DFT results

[r²SCAN+rVV10] monoclinic FeNbTe₃ in P2₁/m, at a temperature of 600 K: lattice thermal conductivity along the a axis = 0.81 W/(m K), b-axis lattice thermal conductivity = 3.6 W/(m K), c-axis lattice thermal conductivity = 2.2 W/(m K)
[r²SCAN+rVV10] orthorhombic CuP₄Se₄I in Cmce, at a temperature of 300 K: lattice thermal conductivity along the a axis = 1.3 W/(m K), b-axis lattice thermal conductivity = 0.45 W/(m K), c-axis lattice thermal conductivity = 0.86 W/(m K)
[r²SCAN] orthorhombic BiFeSe in Pbca, at a temperature of 300 K (remark: metallic, and in good metals electrons carry most of the heat; the lattice part leaves out scattering by electrons, so may be too high): lattice thermal conductivity along the a axis = 2.3 W/(m K), b-axis lattice thermal conductivity = 2.3 W/(m K), c-axis lattice thermal conductivity = 2.1 W/(m K)
[r²SCAN] CrVS3 in P21/m, at 600 K: lattice thermal conductivity (kL) = 5.2 W/(m K), lattice thermal conductivity without isotope scattering = 5.2 W/(m K), phonon thermal conductivity for a grain size of 100 nm = 3.8 W/(m K), lattice thermal diffusivity (D_lat) = 2.3 mm²/s, heat capacity at constant volume (Cv) = 2.30 MJ/(m³ K), heat-capacity-weighted mean anharmonic linewidth relative to frequency (%) = 1.9
[r²SCAN] Ba3Si6O9N4 in P3, at 600 K: lattice thermal conductivity along the a axis = 2.4 W/(m K), b-axis lattice thermal conductivity = 2.4 W/(m K), c-axis lattice thermal conductivity = 1.5 W/(m K)
[r²SCAN] orthorhombic Dy₂OS₂ in Pnma, at a temperature of 600 K: lattice thermal conductivity (kL) = 2.2 W/(m K), lattice thermal conductivity without isotope scattering = 2.2 W/(m K), phonon thermal conductivity for a grain size of 100 nm = 1.7 W/(m K), lattice thermal diffusivity (D_lat) = 1.1 mm²/s, heat capacity at constant volume (Cv) = 2.02 MJ/(m³ K), heat-capacity-weighted mean anharmonic linewidth relative to frequency (%) = 3.4
[r²SCAN+rVV10] monoclinic Pb₂CdO₂Br₂ in C2/m, at a temperature of 600 K: lattice thermal conductivity along the a axis = 1.2 W/(m K), b-axis lattice thermal conductivity = 1.5 W/(m K), c-axis lattice thermal conductivity = 0.78 W/(m K)
[r²SCAN+U] rhombohedral ZnNi₃O₇ in R-3, at a temperature of 600 K: lattice thermal conductivity along the a axis = 18 W/(m K), b-axis lattice thermal conductivity = 18 W/(m K), c-axis lattice thermal conductivity = 4.1 W/(m K)
[r²SCAN] H-phase Ti₂AlN, at a temperature of 600 K (remark: metallic, and in good metals electrons carry most of the heat; by r2SCAN, their part is 41 W/(m K) at 300 K; the lattice part leaves out scattering by electrons, so may be too high): lattice thermal conductivity (kL) = 17 W/(m K), lattice thermal conductivity without isotope scattering = 17 W/(m K), phonon thermal conductivity for a grain size of 100 nm = 13 W/(m K), lattice thermal diffusivity (D_lat) = 5.7 mm²/s, heat capacity at constant volume (Cv) = 2.97 MJ/(m³ K), heat-capacity-weighted mean anharmonic linewidth relative to frequency (%) = 0.97
[r²SCAN] Cu2MgIn2S5 in Cm, at 300 K: lattice thermal conductivity (kL) = 5.6 W/(m K), lattice thermal conductivity without isotope scattering = 5.6 W/(m K), phonon thermal conductivity for a grain size of 100 nm = 2.6 W/(m K), lattice thermal diffusivity (D_lat) = 3.2 mm²/s, heat capacity at constant volume (Cv) = 1.75 MJ/(m³ K), heat-capacity-weighted mean anharmonic linewidth relative to frequency (%) = 2.9
[r²SCAN+rVV10] claudetite I (arsenious oxide), at a temperature of 300 K: lattice thermal conductivity along the a axis = 3.2 W/(m K), b-axis lattice thermal conductivity = 1.1 W/(m K), c-axis lattice thermal conductivity = 2.4 W/(m K)
[r²SCAN+U] triclinic FeGeF₆ in P-1, at a temperature of 300 K: lattice thermal conductivity (kL) = 4.4 W/(m K), lattice thermal conductivity without isotope scattering = 4.4 W/(m K), phonon thermal conductivity for a grain size of 100 nm = 3.6 W/(m K), lattice thermal diffusivity (D_lat) = 1.6 mm²/s, heat capacity at constant volume (Cv) = 2.75 MJ/(m³ K), heat-capacity-weighted mean anharmonic linewidth relative to frequency (%) = 3.3